Calculated properties

| crystal | space group | method | result |
|---|---|---|---|
| V2WS6 | C2/m | r²SCAN+rVV10 | electrons per atom (filled shells, V 3d) 3.8; band centre from the Fermi level (filled shells, V 3d) -2.74 eV; electrons per atom (filled shells, W 5d) 4.9; electrons per atom (filled shells, S 3p) 4.4; band centre from the Fermi level (filled shells, S 3p) -3.57 eV |
| BaDy2CuO5 | Pnma | r²SCAN+U | electrons per atom (filled shells, Ba 5p) 5.9; band centre from the valence band top (filled shells, Ba 5p) -10.98 eV; electrons per atom (filled shells, Dy 5d) 1.3; band centre from the valence band top (filled shells, Dy 5d) -2.68 eV; electrons per atom (filled shells, Cu 3d) 9.2; band centre from the valence band top (filled shells, Cu 3d) -3.50 eV |
| BaMn3(PO4)3 | No. 74 | r²SCAN+U | electrons per atom (filled shells, Ba 5p) 5.9; band centre from the valence band top (filled shells, Ba 5p) -11.33 eV; electrons per atom (filled shells, Mn 3d) 5.1; band centre from the valence band top (filled shells, Mn 3d) -2.90 eV; electrons per atom (filled shells, P 3p) 1.1; band centre from the valence band top (filled shells, P 3p) -6.24 eV |
| Mg2Pd2Si3 | No. 12 | DFT (r2SCAN) | electrons per atom (filled shells, Pd 4d) 9.3; band centre from the Fermi level (filled shells, Pd 4d) -4.57 eV; electrons per atom (filled shells, Si 3p) 3.2; band centre from the Fermi level (filled shells, Si 3p) -4.21 eV |